DFT results

Q: What does HSEsol give for tetragonal V$_{2}$Ga (I4/mmm)?
A: The calculated electronic band gap is 0.00 eV.